With DFT (PBEsol), we obtain for Y2MoAl3 (R-3m, #166) a lowest zone-center optical phonon frequency (negative if imaginary) of 131.6 cm⁻¹, an ab-plane electron-phonon resistivity at 300 K of 60.25 μΩ cm, a c-axis electron-phonon resistivity at 300 K of 59.45 μΩ cm, an EPC constant λ of 0.505 and a mean free path of electrons at 300 K of 3.338 nm.